DFT results

CuAl2O4 spinel / AM05 / total spin moment 1.00 μB/formula unit
L11 CoPt (space group R-3m) / PBE / M_tot per f.u. 2.15 μ_B
Na2TlPuBr6 (space group R3) / r²SCAN+U / total magnetic moment 5.0 μB/formula unit
MgCoO2 (space group Pmc21, No. 26) / PBE (remark: not the ground state) / total spin moment 3.00 μB/formula unit
LiWN2 (space group P63/mmc, No. 194) / PBEsol / magnetic moment 0.00 μB/formula unit
MgGa2SnN4 (space group Pc, No. 7) / HSE06 / magnetic moment 0.00 μB/formula unit
Hf4CuSi4 (space group C2/m, No. 12) / r2SCAN / magnetic moment 0.00 μB per formula unit
Y7Mn8SbTe8O48 (space group P-1) / r²SCAN+U (remark: the magnetic order is undecided) / magnetic moment 0.00 μB/formula unit